Q: What does DFT-r2SCAN give for Eu2PdRh (Amm2)?
A: The density is 9.02 g/cm³, the energy above competing phases is 62 meV/atom, the cohesive energy is 3.99 eV/atom and the states at Fermi level is 1.88 per eV per atom.

Task: estimate the DFT-PBE result for KPtTe2 (C2/m).
Answer: density 6.16 g/cm³, energy above competing phases 97 meV/atom, cohesive energy 3.37 eV/atom and states at Fermi level 0.20 per eV per atom

Q: What does DFT-PBE give for Ge4Hf2Mo3 (P2_1/c)?
A: The density is 10.34 g/cm³, the energy above competing phases is 23 meV/atom, the cohesive energy is 5.57 eV/atom and the states at Fermi level is 0.69 per eV per atom.

Task: estimate the DFT-PBE result for Mn3Pd2Pt (P4/mmm).
Answer: density 10.84 g/cm³, energy above competing phases -4 meV/atom, cohesive energy 4.46 eV/atom and states at Fermi level 0.13 per eV per atom